Calculated properties

Formula; Space group; Case; Method; Remark; Result
BaGa(BO3)F2; P63/m; electrons; HSE06 + spin-orbit coupling; -; "Seebeck coefficient S at T = 900 K and doping concentration 1e+18 cm⁻³ -543 μV K⁻¹; Seebeck coefficient S at T = 900 K and doping concentration 1e+19 cm⁻³ -347 μV K⁻¹; Seebeck coefficient S at T = 900 K and doping concentration 1e+20 cm⁻³ -165 μV K⁻¹"
Ba8As5F; I-4; electrons; HSE06 + spin-orbit coupling; -; "Seebeck coefficient S at T = 900 K and doping concentration 1e+18 cm⁻³ -573 μV K⁻¹; Seebeck coefficient S at T = 900 K and doping concentration 1e+19 cm⁻³ -377 μV K⁻¹; Seebeck coefficient S at T = 900 K and doping concentration 1e+20 cm⁻³ -196 μV K⁻¹; Seebeck coefficient S at T = 900 K and doping concentration 1e+21 cm⁻³ -75 μV K⁻¹"
lutetium oxysulfide; P-3m1; electrons; r2SCAN + spin-orbit coupling; -; "Seebeck coefficient S at T = 900 K and doping concentration 1e+18 cm⁻³ -676 μV K⁻¹; Seebeck coefficient S at T = 900 K and doping concentration 1e+19 cm⁻³ -478 μV K⁻¹; Seebeck coefficient S at T = 900 K and doping concentration 1e+20 cm⁻³ -284 μV K⁻¹; Seebeck coefficient S at T = 900 K and doping concentration 1e+21 cm⁻³ -120 μV K⁻¹"
Li2Sn(OH)6·2H2O; P21/c; electrons; r2SCAN + spin-orbit coupling; -; "Seebeck coefficient S at T = 900 K and doping concentration 1e+18 cm⁻³ -554 μV K⁻¹; Seebeck coefficient S at T = 900 K and doping concentration 1e+19 cm⁻³ -357 μV K⁻¹; Seebeck coefficient S at T = 900 K and doping concentration 1e+20 cm⁻³ -173 μV K⁻¹"
lanthanum(III) hypophosphite; P-1; electrons; r2SCAN + spin-orbit coupling; The electrons are so heavy that they may hop rather than move in bands, which the calculation assumes; "Seebeck coefficient S at T = 900 K and doping concentration 1e+18 cm⁻³ -885 μV K⁻¹; Seebeck coefficient S at T = 900 K and doping concentration 1e+19 cm⁻³ -688 μV K⁻¹; Seebeck coefficient S at T = 900 K and doping concentration 1e+20 cm⁻³ -490 μV K⁻¹; Seebeck coefficient S at T = 900 K and doping concentration 1e+21 cm⁻³ -290 μV K⁻¹"
C4H14CaN2O7; P-1; electrons; r2SCAN + spin-orbit coupling; -; "Seebeck coefficient S at T = 900 K and doping concentration 1e+18 cm⁻³ -728 μV K⁻¹; Seebeck coefficient S at T = 900 K and doping concentration 1e+19 cm⁻³ -530 μV K⁻¹; Seebeck coefficient S at T = 900 K and doping concentration 1e+20 cm⁻³ -330 μV K⁻¹; Seebeck coefficient S at T = 900 K and doping concentration 1e+21 cm⁻³ -123 μV K⁻¹"
ordered GeSe0.2S0.8; C2/m; electrons; r2SCAN + spin-orbit coupling; The undoped crystal's own electrons and holes change the coefficient by 10 μV/K or more up to 10¹⁹ per cm³ at 300 K, up to 10¹⁹ at 600 K and up to 10²⁰ at 900 K, and the second set's often at heavier doping and lower temperature too. Those values, of which some even have their sign reversed, hang on the gap, and on giving electrons and holes the same relaxation time. r2SCAN usually makes a gap too narrow. HSE06 gives these bands a gap of 0.14 eV; "Seebeck coefficient S at T = 900 K and doping concentration 1e+18 cm⁻³ 35 μV K⁻¹; Seebeck coefficient S at T = 900 K and doping concentration 1e+19 cm⁻³ -5 μV K⁻¹; Seebeck coefficient S at T = 900 K and doping concentration 1e+20 cm⁻³ -188 μV K⁻¹; Seebeck coefficient S at T = 900 K and doping concentration 1e+21 cm⁻³ -119 μV K⁻¹"
Cu2ZrTe2Se; C2/m; holes; r2SCAN + spin-orbit coupling; The undoped crystal's own electrons and holes change the coefficient by 10 μV/K or more up to 10¹⁸ per cm³ at 300 K, up to 10¹⁹ at 600 K and up to 10²⁰ at 900 K, and the second set's often at heavier doping and lower temperature too. Those values hang on the gap, and on giving electrons and holes the same relaxation time. r2SCAN usually makes a gap too narrow. HSE06 gives these bands a gap of 0.60 eV; "Seebeck coefficient S at T = 900 K and doping concentration 1e+18 cm⁻³ 64 μV K⁻¹; Seebeck coefficient S at T = 900 K and doping concentration 1e+19 cm⁻³ 105 μV K⁻¹; Seebeck coefficient S at T = 900 K and doping concentration 1e+20 cm⁻³ 170 μV K⁻¹; Seebeck coefficient S at T = 900 K and doping concentration 1e+21 cm⁻³ 86 μV K⁻¹"
BaSrHfSnO6; F-43m; holes; HSE06 + spin-orbit coupling; -; "Seebeck coefficient S at T = 900 K and doping concentration 1e+18 cm⁻³ 838 μV K⁻¹; Seebeck coefficient S at T = 900 K and doping concentration 1e+19 cm⁻³ 639 μV K⁻¹; Seebeck coefficient S at T = 900 K and doping concentration 1e+20 cm⁻³ 441 μV K⁻¹; Seebeck coefficient S at T = 900 K and doping concentration 1e+21 cm⁻³ 243 μV K⁻¹"
Cs2KSmCl6; Fm-3m; electrons; r2SCAN + spin-orbit coupling; -; "Seebeck coefficient S at T = 900 K and doping concentration 1e+18 cm⁻³ -772 μV K⁻¹; Seebeck coefficient S at T = 900 K and doping concentration 1e+19 cm⁻³ -573 μV K⁻¹; Seebeck coefficient S at T = 900 K and doping concentration 1e+20 cm⁻³ -375 μV K⁻¹; Seebeck coefficient S at T = 900 K and doping concentration 1e+21 cm⁻³ -181 μV K⁻¹"
yttrium trifluoride; P63/m; holes; r2SCAN + spin-orbit coupling; -; "Seebeck coefficient S at T = 900 K and doping concentration 1e+18 cm⁻³ 884 μV K⁻¹; Seebeck coefficient S at T = 900 K and doping concentration 1e+19 cm⁻³ 686 μV K⁻¹; Seebeck coefficient S at T = 900 K and doping concentration 1e+20 cm⁻³ 488 μV K⁻¹; Seebeck coefficient S at T = 900 K and doping concentration 1e+21 cm⁻³ 294 μV K⁻¹"
Pb3ZrTi2O9; Cm; holes; HSE06 + spin-orbit coupling; -; "Seebeck coefficient S at T = 900 K and doping concentration 1e+18 cm⁻³ 632 μV K⁻¹; Seebeck coefficient S at T = 900 K and doping concentration 1e+19 cm⁻³ 434 μV K⁻¹; Seebeck coefficient S at T = 900 K and doping concentration 1e+20 cm⁻³ 240 μV K⁻¹; Seebeck coefficient S at T = 900 K and doping concentration 1e+21 cm⁻³ 81 μV K⁻¹"
Li4Ta3NbO12; R3; electrons; r2SCAN + spin-orbit coupling; -; "Seebeck coefficient S at T = 900 K and doping concentration 1e+18 cm⁻³ -807 μV K⁻¹; Seebeck coefficient S at T = 900 K and doping concentration 1e+19 cm⁻³ -609 μV K⁻¹; Seebeck coefficient S at T = 900 K and doping concentration 1e+20 cm⁻³ -410 μV K⁻¹; Seebeck coefficient S at T = 900 K and doping concentration 1e+21 cm⁻³ -211 μV K⁻¹"
strontium nickelate; P63mc; electrons; r2SCAN+U + spin-orbit coupling; -; "Seebeck coefficient S at T = 900 K and doping concentration 1e+18 cm⁻³ -844 μV K⁻¹; Seebeck coefficient S at T = 900 K and doping concentration 1e+19 cm⁻³ -646 μV K⁻¹; Seebeck coefficient S at T = 900 K and doping concentration 1e+20 cm⁻³ -448 μV K⁻¹; Seebeck coefficient S at T = 900 K and doping concentration 1e+21 cm⁻³ -251 μV K⁻¹"
HgGeSe; Pmn21; electrons; HSE06 + spin-orbit coupling; -; "Seebeck coefficient S at T = 900 K and doping concentration 1e+18 cm⁻³ -133 μV K⁻¹; Seebeck coefficient S at T = 900 K and doping concentration 1e+19 cm⁻³ -252 μV K⁻¹; Seebeck coefficient S at T = 900 K and doping concentration 1e+20 cm⁻³ -175 μV K⁻¹"
Sr2Mg2P3; C2/m; holes; r2SCAN + spin-orbit coupling; The undoped crystal's own electrons and holes change the coefficient by 10 μV/K or more up to 10¹⁹ per cm³ at 900 K, and the second set's often at heavier doping and lower temperature too. Those values hang on the gap, and on giving electrons and holes the same relaxation time. r2SCAN usually makes a gap too narrow. HSE06 gives these bands a gap of 1.10 eV; "Seebeck coefficient S at T = 900 K and doping concentration 1e+18 cm⁻³ 166 μV K⁻¹; Seebeck coefficient S at T = 900 K and doping concentration 1e+19 cm⁻³ 413 μV K⁻¹; Seebeck coefficient S at T = 900 K and doping concentration 1e+20 cm⁻³ 238 μV K⁻¹; Seebeck coefficient S at T = 900 K and doping concentration 1e+21 cm⁻³ 48 μV K⁻¹"
BeCdGe2As4; I-4; holes; HSE06 + spin-orbit coupling; -; "Seebeck coefficient S at T = 900 K and doping concentration 1e+18 cm⁻³ 578 μV K⁻¹; Seebeck coefficient S at T = 900 K and doping concentration 1e+19 cm⁻³ 424 μV K⁻¹; Seebeck coefficient S at T = 900 K and doping concentration 1e+20 cm⁻³ 244 μV K⁻¹; Seebeck coefficient S at T = 900 K and doping concentration 1e+21 cm⁻³ 110 μV K⁻¹"
InGeO3; P-31m; electrons; HSE06 + spin-orbit coupling; -; "Seebeck coefficient S at T = 900 K and doping concentration 1e+18 cm⁻³ -467 μV K⁻¹; Seebeck coefficient S at T = 900 K and doping concentration 1e+19 cm⁻³ -273 μV K⁻¹; Seebeck coefficient S at T = 900 K and doping concentration 1e+20 cm⁻³ -107 μV K⁻¹"
Cu2MgGeSe4; I-42m; holes; HSE06 + spin-orbit coupling; -; "Seebeck coefficient S at T = 900 K and doping concentration 1e+18 cm⁻³ 696 μV K⁻¹; Seebeck coefficient S at T = 900 K and doping concentration 1e+19 cm⁻³ 503 μV K⁻¹; Seebeck coefficient S at T = 900 K and doping concentration 1e+20 cm⁻³ 311 μV K⁻¹; Seebeck coefficient S at T = 900 K and doping concentration 1e+21 cm⁻³ 149 μV K⁻¹"
Sr3Al4O9; P-1; holes; HSE06 + spin-orbit coupling; The holes are so heavy that they may hop rather than move in bands, which the calculation assumes; "Seebeck coefficient S at T = 900 K and doping concentration 1e+18 cm⁻³ 836 μV K⁻¹; Seebeck coefficient S at T = 900 K and doping concentration 1e+19 cm⁻³ 638 μV K⁻¹; Seebeck coefficient S at T = 900 K and doping concentration 1e+20 cm⁻³ 439 μV K⁻¹; Seebeck coefficient S at T = 900 K and doping concentration 1e+21 cm⁻³ 240 μV K⁻¹"
cadmium(II) sulfide; R3m; electrons; r2SCAN + spin-orbit coupling; -; "Seebeck coefficient S at T = 900 K and doping concentration 1e+18 cm⁻³ -409 μV K⁻¹; Seebeck coefficient S at T = 900 K and doping concentration 1e+19 cm⁻³ -220 μV K⁻¹; Seebeck coefficient S at T = 900 K and doping concentration 1e+20 cm⁻³ -79 μV K⁻¹"
Li(NH3)I; Cmc21; holes; r2SCAN + spin-orbit coupling; -; "Seebeck coefficient S at T = 900 K and doping concentration 1e+18 cm⁻³ 773 μV K⁻¹; Seebeck coefficient S at T = 900 K and doping concentration 1e+19 cm⁻³ 575 μV K⁻¹; Seebeck coefficient S at T = 900 K and doping concentration 1e+20 cm⁻³ 377 μV K⁻¹; Seebeck coefficient S at T = 900 K and doping concentration 1e+21 cm⁻³ 187 μV K⁻¹"
praseodymium oxyselenide; P-3m1; holes; r2SCAN + spin-orbit coupling; -; "Seebeck coefficient S at T = 900 K and doping concentration 1e+18 cm⁻³ 658 μV K⁻¹; Seebeck coefficient S at T = 900 K and doping concentration 1e+19 cm⁻³ 460 μV K⁻¹; Seebeck coefficient S at T = 900 K and doping concentration 1e+20 cm⁻³ 268 μV K⁻¹; Seebeck coefficient S at T = 900 K and doping concentration 1e+21 cm⁻³ 114 μV K⁻¹"
spinel MgRh2O4; -; electrons; HSE06 + spin-orbit coupling; -; "Seebeck coefficient S at T = 900 K and doping concentration 1e+18 cm⁻³ -733 μV K⁻¹; Seebeck coefficient S at T = 900 K and doping concentration 1e+19 cm⁻³ -535 μV K⁻¹; Seebeck coefficient S at T = 900 K and doping concentration 1e+20 cm⁻³ -338 μV K⁻¹; Seebeck coefficient S at T = 900 K and doping concentration 1e+21 cm⁻³ -156 μV K⁻¹"
isokite (CaMg(PO4)F); -; electrons; r2SCAN + spin-orbit coupling; -; "Seebeck coefficient S at T = 900 K and doping concentration 1e+18 cm⁻³ -551 μV K⁻¹; Seebeck coefficient S at T = 900 K and doping concentration 1e+19 cm⁻³ -354 μV K⁻¹; Seebeck coefficient S at T = 900 K and doping concentration 1e+20 cm⁻³ -169 μV K⁻¹"
KNaMoO2F4; P4/nmm; holes; HSE06 + spin-orbit coupling; The holes are so heavy that they may hop rather than move in bands, which the calculation assumes; "Seebeck coefficient S at T = 900 K and doping concentration 1e+18 cm⁻³ 853 μV K⁻¹; Seebeck coefficient S at T = 900 K and doping concentration 1e+19 cm⁻³ 654 μV K⁻¹; Seebeck coefficient S at T = 900 K and doping concentration 1e+20 cm⁻³ 456 μV K⁻¹; Seebeck coefficient S at T = 900 K and doping concentration 1e+21 cm⁻³ 257 μV K⁻¹"
LaBi5O9; Cm; holes; HSE06 + spin-orbit coupling; -; "Seebeck coefficient S at T = 900 K and doping concentration 1e+18 cm⁻³ 746 μV K⁻¹; Seebeck coefficient S at T = 900 K and doping concentration 1e+19 cm⁻³ 547 μV K⁻¹; Seebeck coefficient S at T = 900 K and doping concentration 1e+20 cm⁻³ 348 μV K⁻¹; Seebeck coefficient S at T = 900 K and doping concentration 1e+21 cm⁻³ 143 μV K⁻¹"
CaAl2TiO6; C2/c; holes; r2SCAN + spin-orbit coupling; The holes are so heavy that they may hop rather than move in bands, which the calculation assumes; "Seebeck coefficient S at T = 900 K and doping concentration 1e+18 cm⁻³ 853 μV K⁻¹; Seebeck coefficient S at T = 900 K and doping concentration 1e+19 cm⁻³ 655 μV K⁻¹; Seebeck coefficient S at T = 900 K and doping concentration 1e+20 cm⁻³ 457 μV K⁻¹; Seebeck coefficient S at T = 900 K and doping concentration 1e+21 cm⁻³ 260 μV K⁻¹"
KCuO; I4/mmm; electrons; r2SCAN + spin-orbit coupling; -; "Seebeck coefficient S at T = 900 K and doping concentration 1e+18 cm⁻³ -676 μV K⁻¹; Seebeck coefficient S at T = 900 K and doping concentration 1e+19 cm⁻³ -478 μV K⁻¹; Seebeck coefficient S at T = 900 K and doping concentration 1e+20 cm⁻³ -283 μV K⁻¹; Seebeck coefficient S at T = 900 K and doping concentration 1e+21 cm⁻³ -102 μV K⁻¹"
gallium niobate; Pnc2; holes; HSE06 + spin-orbit coupling; -; "Seebeck coefficient S at T = 900 K and doping concentration 1e+18 cm⁻³ 795 μV K⁻¹; Seebeck coefficient S at T = 900 K and doping concentration 1e+19 cm⁻³ 597 μV K⁻¹; Seebeck coefficient S at T = 900 K and doping concentration 1e+20 cm⁻³ 399 μV K⁻¹; Seebeck coefficient S at T = 900 K and doping concentration 1e+21 cm⁻³ 205 μV K⁻¹"
GaPO4; C2221; electrons; r2SCAN + spin-orbit coupling; -; "Seebeck coefficient S at T = 900 K and doping concentration 1e+18 cm⁻³ -555 μV K⁻¹; Seebeck coefficient S at T = 900 K and doping concentration 1e+19 cm⁻³ -358 μV K⁻¹; Seebeck coefficient S at T = 900 K and doping concentration 1e+20 cm⁻³ -173 μV K⁻¹"
Ba3SrBi2O9; P-3m1; holes; r2SCAN + spin-orbit coupling; The undoped crystal's own electrons and holes change the coefficient by 10 μV/K or more up to 10¹⁸ per cm³ at 600 K and up to 10²⁰ at 900 K, and the second set's often at heavier doping and lower temperature too. Those values, of which some even have their sign reversed, hang on the gap, and on giving electrons and holes the same relaxation time. r2SCAN usually makes a gap too narrow; "Seebeck coefficient S at T = 900 K and doping concentration 1e+18 cm⁻³ -269 μV K⁻¹; Seebeck coefficient S at T = 900 K and doping concentration 1e+19 cm⁻³ 104 μV K⁻¹; Seebeck coefficient S at T = 900 K and doping concentration 1e+20 cm⁻³ 445 μV K⁻¹; Seebeck coefficient S at T = 900 K and doping concentration 1e+21 cm⁻³ 260 μV K⁻¹"